Computed values

| formula | symmetry | method | result |
|---|---|---|---|
| Lu2SeF4 | R-3m | r²SCAN | unit-cell volume (hexagonal axes) 286.4 Å³; number of atoms in the cell 21 |
| beta-Ti3Au | - | r²SCAN | cell volume 131.8 Å³; number of formula units Z 2; volume per atom 16.47 Å³ |
| Zr5Sn3 | P63/mcm | BLYP | volume of the unit cell 384.3 Å³; number of atoms in the cell 16 |
| Zn3Ga3O8 | R-3m | r²SCAN | unit-cell volume (hexagonal axes) 436.4 Å³; number of formula units Z 3; volume per atom 10.39 Å³ |
| Mo2TiSi2C5 | P3m1 | r²SCAN | conventional cell volume (Z = 1) 119.3 Å³ |
| CaTiO3 | R-3 | r²SCAN | unit-cell volume (hexagonal axes) 363.0 Å³; number of formula units Z 6; volume per atom 12.10 Å³ |
| In3AlP4 | I-42m | PBEsol | cell volume 766.5 Å³; number of formula units Z 4 |
| Cu2InAuSn2 | P-4m2 | SevenNet-l3i5 (machine-learned potential) | volume of the conventional unit cell 126.5 Å³; number of atoms in the cell 6; volume per atom 21.09 Å³ |
| Ca2P2Se6 | R-3 | r2SCAN+rVV10 | unit-cell volume (hexagonal axes) 803.7 Å³; number of formula units Z 3 |
| LaZn3As3 | Pnma | HSEsol | unit cell volume (28 atoms) 583.0 Å³; volume per atom 20.82 Å³ |
| AgHg2AlS4 | I-42m | r2SCAN+rVV10 | unit-cell volume 371.0 Å³; number of atoms in the cell 16; volume per atom 23.19 Å³ |
| Sc6Mg5Sn | Cmmm | r²SCAN | unit cell volume 548.2 Å³; number of formula units Z 2 |